Task: estimate the r²SCAN+rVV10 with HSE06 band edges result for a H substitutional on S (HS) in 2H-molybdenum disulfide (P6₃/mmc, hexagonal).
Answer: number of unpaired spins in charge state +1 0.00, number of unpaired spins in charge state 0 1 and number of unpaired spins in charge state -1 2

Q: What does r²SCAN with HSE06 band edges give for Cu on Be's site in Cu2BeSnSe4 (I-4) (remark: further charges may be stable)?
A: The number of unpaired spins in charge state +1 is 2 and the number of unpaired spins in charge state -1 is 0.00.

Task: estimate the r²SCAN with HSE06 band edges result for a C substitutional on N (CN) in orthorhombic SrSi₆N₈ (Imm2, orthorhombic) (4d position, fractional coordinates 0, 0.32, 0.14).
Answer: number of unpaired spins in charge state +1 0.00, number of unpaired spins in charge state 0 1 and number of unpaired spins in charge state -1 0.00

Q: What does r²SCAN with HSE06 band edges give for Zn on Sn's site in inverse spinel Zn2SnO4 (Imma) (remark: further charges may be stable)?
A: The number of unpaired spins in charge state +1 is 1, the number of unpaired spins in charge state -1 is 1 and the number of unpaired spins in charge state -2 is 0.00.

Q: What does r²SCAN with HSE06 band edges give for a C substitutional on O (CO) in trigonal Li₂PtI₆O₁₈ (P3, trigonal) (3d position, fractional coordinates 0.53, 0.39, 0.32)?
A: The number of unpaired spins in charge state +2 is 0.00, the number of unpaired spins in charge state 0 is 0.00, the number of unpaired spins in charge state -1 is 1 and the number of unpaired spins in charge state -2 is 0.00.

Task: estimate the r²SCAN with HSE06 band edges result for a C vacancy defect (VC) in 6H-silicon carbide (P6₃mc, hexagonal) (2b position, fractional coordinates 1/3, 2/3, 0.04).
Answer: number of unpaired spins in charge state +2 0.00, number of unpaired spins in charge state +1 1, number of unpaired spins in charge state 0 0.00, number of unpaired spins in charge state -1 1 and number of unpaired spins in charge state -2 0.00

Task: estimate the r²SCAN+rVV10 with HSE06 band edges result for Nb on Hf's site in HfSnS3 (Pnma).
Answer: number of unpaired spins in charge state +1 0.00, number of unpaired spins in charge state 0 1, number of unpaired spins in charge state -1 2 and number of unpaired spins in charge state -2 3

Task: estimate the r²SCAN+rVV10 with HSE06 band edges result for an Al vacancy defect (VAl) in chalcopyrite In₀.₅Al₀.₅As (I4̄2d, tetragonal) (remark: further charges may be stable).
Answer: number of unpaired spins in charge state +1 0.00, number of unpaired spins in charge state -2 1 and number of unpaired spins in charge state -3 0.00